Cu2WO4 (I41/amd) | DFT (r2SCAN) | magnetic moment per atom: 0.00 μB/atom
tetragonal Cu2MgO4 (I41/a) | r2SCAN shifted to the HSE06 gap | long-wavelength limit of the optical refractive index n∞: 2.76 | clamped-ion dielectric permittivity ε(∞): 7.60 | n(589 nm): 3.21 | static electronic birefringence: 0.524 | optical birefringence at 589 nm: 0.662 | direct optical absorption onset E_onset at 1 μm⁻¹: 2.31 eV
Sr2CaPbTe4 (P2/m), +1% uniaxial strain along [001] | BEEF-vdW | energy difference ΔE with respect to the unstrained lattice: 0.485 meV/atom | axial stress under uniaxial loading (tensile positive): 0.432 GPa
hexagonal KFe(HPO3)2 (P63mc) | r2SCAN+U | bulk modulus K: 56 GPa
tetragonal lead(II) titanate (P4mm), Re-on-Pb substitution, 1 in 8 | DFT (PBEsol) | ΔE_sub: 4.06 eV
tetragonal HfZr2Ni2 (P4/mbm) | DFT (r2SCAN) | mean atoms-in-molecules (AIM) basin volume for Hf: 19.5 Å^3 | mean atoms-in-molecules (AIM) basin volume for Zr: 15.1 Å^3 | mean atoms-in-molecules (AIM) basin volume for Ni: 19.1 Å^3
tetragonal YMg4Rh5 (P4/mmm) | DFT (r2SCAN) | Im ε_inter at ħω = 3 eV: 9.3 | Im ε_inter at ħω = 5 eV: 6.6
glassy Ta-Nb-Hf-Ge-O (cation ratio Ta:Nb:Hf:Ge = 39:31:18:12) | r2SCAN+rVV10 (remark: a learned potential made the glass; this method failed its lab check; its conductivities tend to be low) | Allen–Feldman κ at 600 K: 0.770 W/(m K)
orthorhombic TiVPd4 (Pmmm) | DFT (r2SCAN) | mean atoms-in-molecules (AIM) basin volume for Ti: 9.8 Å^3 | mean atoms-in-molecules (AIM) basin volume for V: 10.5 Å^3 | mean atoms-in-molecules (AIM) basin volume for Pd: 17.1 Å^3
tetragonal barium indium oxide (P4/mmm) | r2SCAN+SOC (remark: The undoped crystal's own electrons and holes change the coefficient by 10 μV/K or more up to 10¹⁸ per cm³ at 600 K and up to 10¹⁹ at 900 K, and the second set's often at heavier doping and lower temperature too. Those values, of which some even have their sign reversed, hang on the gap, and on giving electrons and holes the same relaxation time. r2SCAN usually makes a gap too narrow. HSE06 gives these bands a gap of 1.45 eV) | electrical conductivity per relaxation time σ/τ of the undoped material at 600 K: 0.0060 ×10¹⁸ per Ω m s | electrical conductivity per relaxation time σ/τ of the undoped material at 900 K: 0.11 ×10¹⁸ per Ω m s
ZrRuIrAl (F-43m) | hybrid DFT (HSE06) | volume: 15.3 A^3/atom
Fe2Rh4GaAl (P4/mmm) | DFT (r2SCAN) | magnetic moment per atom: 1.11 μB/atom